First-principles data

Formula & Symmetry & Theory & Volume of the conventional unit cell [Å³] & Number of atoms in the cell & Volume per atom [Å³] \\
\hline
Ti$_5$Sr$_2$Ba$_3$O$_{15}$ & C2/m, #12 & vdW-DF2 & 664.0 & 50 & 13.28 \\